DFT results

| formula | space group | theory | remark | result |
|---|---|---|---|---|
| lithium metavanadate (LiVO3) | R3c | r²SCAN | - | unit-cell volume (hexagonal axes, Z = 6) 282.6 Å³ |
| tungsten mononitride (WN) | Pm-3m | r²SCAN | - | unit-cell volume (6 atoms) 68.94 Å³ |
| VCuAg2Te4 | P-42m | HISS | - | unit-cell volume (Z = 1) 253.1 Å³ |
| AlWTa | P-6m2 | r²SCAN | - | unit-cell volume 50.27 Å³; number of atoms in the cell 3 |
| InCaSiH | P3m1 | rSCAN | - | unit-cell volume (Z = 1) 79.19 Å³ |
| ordered In0.25Al0.75 | Cmmm | GGA-PBEsol | - | unit-cell volume (8 atoms) 149.5 Å³ |
| AuCuY2 | Fm-3m | GGA-PBEsol | - | unit-cell volume (Z = 4) 341.9 Å³; volume per atom 21.37 Å³ |
| SnSi2 | I4/mmm | MACE-MPA-0 (machine-learned potential) | - | unit-cell volume 118.9 Å³; number of atoms in the cell 6 |
| Sn3PbO4 | I4mm | SevenNet-l3i5+D3(BJ) (machine-learned potential) | - | unit-cell volume 291.9 Å³; number of formula units Z 2 |
| P4Te3 | R-3m | SevenNet-l3i5 (machine-learned potential) | doubtful: it relaxed to a cell whose proportions differ from the given one's by over 8% | unit-cell volume (hexagonal axes) 526.9 Å³; number of atoms in the cell 21; volume per atom 25.09 Å³ |
| Pb3Sn2Si3 | Amm2 | SevenNet-l3i5 (machine-learned potential) | - | unit-cell volume 519.6 Å³; number of atoms in the cell 16; volume per atom 32.47 Å³ |
| Mo4Ti3Nb2 | P-3m1 | r²SCAN | - | unit-cell volume (Z = 1) 147.1 Å³ |
| GeSiO4 | P63 | r²SCAN | - | unit-cell volume 198.2 Å³; number of formula units Z 2 |
| CdPbSeTe | P-4m2 | PET-OMat-S (machine-learned potential) | - | unit-cell volume 309.4 Å³; number of atoms in the cell 8 |
| scheelite-type zirconium germanate | - | GGA-PBEsol | - | unit-cell volume (Z = 4) 249.7 Å³; volume per atom 10.40 Å³ |
| ZnSe | Fm-3m | PBE+D3(BJ) | - | unit-cell volume 147.2 Å³; number of atoms in the cell 8 |
| InGeI2Br | Cm | r²SCAN | - | unit-cell volume 736.6 Å³; number of formula units Z 4 |
| CSi5 | Imm2 | GGA-PBE | - | unit-cell volume (Z = 2) 201.2 Å³; volume per atom 16.77 Å³ |
| HgSb2O6 | P-31m | r²SCAN+rVV10 | - | unit-cell volume (Z = 1) 117.9 Å³; volume per atom 13.10 Å³ |
| chalcopyrite cadmium germanium arsenide | - | r²SCAN | - | unit-cell volume 404.3 Å³; number of formula units Z 4; volume per atom 25.27 Å³ |
| Hg3Cd3Sn2Se2Te6 | P1 | r²SCAN | - | unit-cell volume 529.9 Å³; number of atoms in the cell 16; volume per atom 33.12 Å³ |
| Zn2HgCdS4 | P3m1 | r²SCAN | - | unit-cell volume 180.1 Å³; number of atoms in the cell 8 |
| Mg4Se3S | Pm-3m | PET-OMat-S (machine-learned potential) | - | unit-cell volume 161.3 Å³; number of formula units Z 1 |
| SnBeAs2 | R3m | MACE-MPA-0+D3(BJ) (machine-learned potential) | - | unit-cell volume (hexagonal axes) 265.5 Å³; number of atoms in the cell 12 |
| SnSi4C5 | I-4 | PET-OMat-S (machine-learned potential) | - | unit-cell volume 229.3 Å³; number of formula units Z 2; volume per atom 11.47 Å³ |
| Sn2Ir | I4/mcm | GGA-PBEsol | - | unit-cell volume 234.9 Å³; number of atoms in the cell 12 |
| MgRbSb | P4/nmm | PET-OMAD-S (machine-learned potential) | - | unit-cell volume 198.2 Å³; number of formula units Z 2 |
| Sr2AgAu3In4 | P-4m2 | r²SCAN | - | unit-cell volume (10 atoms) 249.7 Å³ |
| C16H26Cl4N2O8Pt | P-1 | r²SCAN+rVV10 | - | unit-cell volume 543.8 Å³; number of atoms in the cell 57 |
| rock-salt lanthanum antimonide | Fm-3m | LDA | - | unit-cell volume (Z = 4) 262.2 Å³ |
| Al6CuNi3Co2 | Cm | EAM (force field) | - | unit-cell volume (24 atoms) 318.8 Å³ |
| WMoV2Li4O8 | P-1 | r²SCAN | - | unit-cell volume (16 atoms) 138.0 Å³ |